SrMoO₄(001)/AgAuF₄(100) interface by r²SCAN+rVV10 -> work of separation 0.56 J/m², shortest distance across 2.28 Å, interface dipole -0.24 eV